Calculated properties

1. TlCuZrS₃ (No. 63): PBE density 5.70 g cm⁻³, energy above the convex hull of competing phases -22 meV per atom, atomization energy per atom 4.50 eV/atom
2. Li₅O₃(O₂)₄ (No. 44): r²SCAN density 2.30 g cm⁻³, energy above the convex hull of competing phases 97 meV per atom, atomization energy per atom 3.31 eV/atom, total density of states (TDOS) at E_F 0.38 per eV per atom
3. lithium chromate (Li₂CrO₄) (No. 31): PBE calculated minimum direct band gap 2.91 eV
4. La₄PTe₃ (No. 221): PET-OMAD-S (machine-learned potential) polycrystalline shear wave velocity 1.487 km/s, Θ_D (elastic) 158.8 K
5. CsInBr4 (I41/a): r²SCAN+rVV10 density 3.93 g cm⁻³, energy above the convex hull of competing phases 51 meV per atom, atomization energy per atom 2.93 eV/atom
6. B3N2P (I-4m2): PET-OMAD-S (machine-learned potential) formation energy -0.63 eV/atom
7. CPN₃ (No. 167): HSE06 calculated minimum direct band gap 1.94 eV, density 4.14 g cm⁻³, energy above the convex hull of competing phases 432 meV per atom
8. CrTiO₃ (No. 62): r²SCAN+U calculated band gap 0.95 eV
9. Cd₂SI₂ (No. 166): r²SCAN+rVV10 calculated Kane energy at the minimum direct band gap 0.00 eV, calculated blueshift of the optical absorption onset from the electronic band gap 0.60 eV
10. Li₂(OH)F (No. 107): r²SCAN+rVV10 density 1.55 g cm⁻³, energy above the convex hull of competing phases 64 meV per atom, atomization energy per atom 4.07 eV/atom
11. MnBO₃ (No. 14): r²SCAN+U max. atomic moment 3.45 μB, saturation magnetisation μ_0M_s 1.02 T, lowest energy among non-FM spin configurations, referenced to FM 5 meV per magnetic atom
12. CaCo₂Ge₂ (No. 139): PBE total magnetic moment per atom 0.00 μB/atom